Simulation summary

At the r²SCAN level, L21 DyAg₂In shows a median phonon energy weighted by contribution to the resistivity at 77 K of 6.0 meV. At the r²SCAN level, CaPtIn₂ in Cmcm shows a median phonon energy weighted by contribution to the resistivity at 77 K of 10 meV. At the r²SCAN level, Pr₃Ni₄Ge₄ in Immm shows a median phonon energy weighted by contribution to the resistivity at 77 K of 12 meV. At the PBEsol + spin-orbit coupling level, LuV6Sn6 in P6/mmm shows a median phonon energy weighted by contribution to the resistivity at 77 K of 4.7 meV. At the PBEsol + spin-orbit coupling level, NaZr₂AsTe₂ in R3̄m shows a median phonon energy weighted by contribution to the resistivity at 77 K of 9.8 meV. At the r²SCAN level, TiCuGe in Pnma shows a median phonon energy weighted by contribution to the resistivity at 77 K of 14 meV. At the PBEsol + spin-orbit coupling level, BaPtSn in P2₁3 shows a median phonon energy weighted by contribution to the resistivity at 77 K of 7.4 meV. At the r²SCAN level, Ti₃B₄ in Immm shows a median phonon energy weighted by contribution to the resistivity at 77 K of 34 meV. At the r²SCAN level, Ti3AlC2 in P63/mmc shows a median phonon energy weighted by contribution to the resistivity at 77 K of 24 meV.